Pt5Pd (P2/m) | MACE-MPA-0 (machine-learned potential) | unit cell volume (6 atoms): 95.06 Å³
trigonal MoWSi (P3m1) | PBEsol | unit cell volume: 44.34 Å³ | number of atoms in the cell: 3 | volume per atom: 14.78 Å³
tetragonal Rh2Fe8MoCr (P-4m2) | PBEsol (remark: doubtful) | unit cell volume (12 atoms): 139.2 Å³
CoPt2Cu (Pmmm) | EAM (force field) | unit cell volume (4 atoms): 51.36 Å³
monoclinic Hf3GeO8 (P2/m) | r2SCAN | unit cell volume: 139.7 Å³ | number of formula units Z: 1
tetragonal Pd2PtZr (P4/mmm) | HSEsol+SOC | unit cell volume: 62.18 Å³ | number of atoms in the cell: 4
rhombohedral Ti2LuKO6 (R-3) | r2SCAN+U | unit cell volume (hexagonal axes): 783.0 Å³ | number of atoms in the cell: 60 | volume per atom: 13.05 Å³
cubic HgRbBr3 (Pm-3m) | PBEsol | unit cell volume: 168.3 Å³ | number of atoms in the cell: 5
Sc4PbGe3 (Cm) | LDA | unit cell volume: 309.5 Å³ | number of formula units Z: 2 | volume per atom: 19.35 Å³
monoclinic Ta2GaBiSe8 (P2) | PET-OMAD-S+D3(BJ) (machine-learned potential) | unit cell volume (12 atoms): 268.4 Å³
MgZnSi2Sb4 (I-4) | r2SCAN | unit cell volume: 461.8 Å³ | number of atoms in the cell: 16
tetragonal Co2KSbAs (I4mm) | PBEsol | unit cell volume (10 atoms): 205.1 Å³
V2O5 (I41) | r2SCAN | unit cell volume (28 atoms): 653.0 Å³
tetragonal Ac2PoO2 (I4/mmm) | r2SCAN+rVV10 | unit cell volume: 250.7 Å³ | number of atoms in the cell: 10
monoclinic MoNbTaSi6 (P2) | r2SCAN | unit cell volume: 126.8 Å³ | number of atoms in the cell: 9
rhombohedral RhAgNa2Cl6 (R3) | PBEsol | unit cell volume (hexagonal axes): 736.9 Å³ | number of formula units Z: 3
orthorhombic ZnCo2Hf2 (Immm) | PBEsol | unit cell volume: 150.3 Å³ | number of formula units Z: 2
tetragonal Zr2CaBaO6 (P4/mmm) | SevenNet-0 (machine-learned potential) | unit cell volume: 149.2 Å³ | number of formula units Z: 1 | volume per atom: 14.92 Å³
monoclinic AcCeF6 (P2_1/m) | PBEsol | unit cell volume: 232.2 Å³ | number of formula units Z: 2
tetragonal Zn4AuLa2Si3 (P-4m2) | r2SCAN | unit cell volume (Z = 1): 189.8 Å³
W2IrPt (Cmmm) | r2SCAN | unit cell volume (Z = 2): 120.5 Å³
orthorhombic BiMg2KNaSb (Aem2) | HSE06 | unit cell volume (48 atoms): 1476 Å³
tetragonal AuHf (P4/nmm) | r2SCAN | unit cell volume (4 atoms): 77.12 Å³
trigonal Hf8SiC3N16 (P-3m1) | r2SCANh | unit cell volume: 352.8 Å³ | number of atoms in the cell: 28